Computed values

Crystal  Space group  Method  Remark  Result
Na2BaS2  I4/mmm, no. 139  r2SCAN0  -  cell volume (10 atoms) 244.8 Å³; volume per atom 24.48 Å³
Nb3VFe4Sb4  P-43m, no. 215  DFT (PBEsol)  -  unit-cell volume 200.4 Å³; number of formula units Z 1
ZrNb3O8  C222, no. 21  MACE-MPA-0 (machine-learned potential)  -  volume of the unit cell (24 atoms) 320.0 Å³
NdTl  Pm-3m  r2SCAN meta-GGA  -  cell volume V 58.68 Å³; number of atoms in the cell 2
As3Se3O  P6_3/m, no. 176  SevenNet-0 (machine-learned potential)  doubtful: it relaxed to a cell whose proportions differ from the given one's by over 8%  unit cell volume 343.0 Å³; number of formula units Z 2
Pt3Bi4Te2  P31m  rev-vdW-DF2  -  cell volume 240.4 Å³; number of formula units Z 1; volume per atom 26.71 Å³
Cu2Al3SbTe4  I-4m2  r2SCAN meta-GGA  -  unit cell volume 556.0 Å³; number of atoms in the cell 20
Mg4LaAg  P4/mmm, no. 123  MACE-MPA-0 (machine-learned potential)  -  volume of the conventional unit cell (6 atoms) 145.3 Å³; volume per atom 24.22 Å³
Ge3Si3N8  P-6, no. 174  PET-OMat-S+D3(BJ) (machine-learned potential)  -  volume of the conventional unit cell 159.7 Å³; number of formula units Z 1
Ti2Au  I4/mmm  r2SCAN meta-GGA  -  cell volume 101.9 Å³; number of atoms in the cell 6
InAl3As2SbP  Pm, no. 6  DFT-LDA  -  unit cell volume 194.9 Å³; number of formula units Z 1; volume per atom 24.37 Å³
MgZn5SSe5  Pm, no. 6  r2SCAN meta-GGA  -  unit-cell volume 272.7 Å³; number of formula units Z 1
Rb2Mo2O7 (rubidium dimolybdate)  Ama2, no. 40  r2SCAN+rVV10  -  volume of the unit cell 1524 Å³; number of formula units Z 8
ScPtPdIn  F-43m, no. 216  MACE-MPA-0 (machine-learned potential)  -  cell volume V (16 atoms) 286.7 Å³; volume per atom 17.92 Å³
SmCo12B6  R-3m, no. 166  r2SCAN meta-GGA  -  cell volume V (hexagonal axes, Z = 3) 560.3 Å³
La21Mn8C12Sb7  Fm-3m, no. 225  r2SCAN meta-GGA  -  cell volume V 4581 Å³; number of atoms in the cell 192
YbCd2Sb2  P-3m1  DFT (PBEsol)  -  unit cell volume (5 atoms) 136.4 Å³
Bi6MgO12  R-3, no. 148  r2SCAN meta-GGA  -  conventional cell volume (hexagonal axes, Z = 3) 835.6 Å³
CuSn2  Fm-3m  DFT (PBEsol)  -  unit-cell volume (12 atoms) 261.1 Å³; volume per atom 21.76 Å³
Nb4MoWC2N4  Cm  DFT-LDA  -  conventional cell volume 250.8 Å³; number of formula units Z 2; volume per atom 10.45 Å³
Zn6S2TeSe3  P1  r2SCAN meta-GGA  -  unit cell volume 270.0 Å³; number of atoms in the cell 12; volume per atom 22.50 Å³
NiAs-type AlAs  P63/mmc  DFT-LDA  -  unit cell volume (4 atoms) 70.49 Å³
Bi4SnSiO10  Cm, no. 8  SevenNet-0+D3(BJ) (machine-learned potential)  -  volume of the conventional unit cell (32 atoms) 474.9 Å³; volume per atom 14.84 Å³
MgPd2Au  P4/mmm, no. 123  r2SCAN meta-GGA  -  unit cell volume (4 atoms) 63.28 Å³